We ran DFT (r2SCAN) on FeTiN₂ (R3̄m, No. 166) (no spin) and found that its rigidity modulus is 209 GPa and its Young's modulus E is 513 GPa.
We ran DFT (r2SCAN) on Ti₄AuZnC₂ (P6̄m2, No. 187) and found that its rigidity modulus is 80.0 GPa, its Young's modulus E is 204 GPa, its Poisson ratio is 0.27, its mass per unit volume is 7.21 g/cm3, its K is 149 GPa and its universal elastic anisotropy index is 0.29.
We ran DFT (r2SCAN) on Cd₄OF₆ (P4₂/nmc, No. 137) and found that its rigidity modulus is 33 GPa and its Young's modulus E is 89 GPa.
When Ba3Sc2S6 (I4/mmm) is calculated with r2SCAN+rVV10, the rigidity modulus is 26.0 GPa, the Young's modulus E is 67.3 GPa, the Poisson ratio is 0.29, the mass per unit volume is 3.83 g/cm3, the K is 54.4 GPa and the universal elastic anisotropy index is 0.53.
We ran DFT (r2SCAN) on CoIrAl2 (P4/mmm) and found that its rigidity modulus is 138 GPa, its Young's modulus E is 341 GPa, its Poisson ratio is 0.24, its mass per unit volume is 10.2 g/cm3, its K is 216 GPa and its universal elastic anisotropy index is 0.04.
When ordered In₀.₅Al₀.₅F₃ (P312, No. 149) is calculated with DFT (r2SCAN), the rigidity modulus is 44 GPa and the Young's modulus E is 110 GPa.
When C18H18N8Pd (P-1) is calculated with r2SCAN+rVV10, the rigidity modulus is 5.7 GPa, the Young's modulus E is 15.2 GPa, the Poisson ratio is 0.32, the mass per unit volume is 1.84 g/cm3, the K is 13.1 GPa and the universal elastic anisotropy index is 11.
When SrAuAs (P6₃/mmc, No. 194) is calculated with r2SCAN+rVV10, the rigidity modulus is 38 GPa and the Young's modulus E is 96 GPa.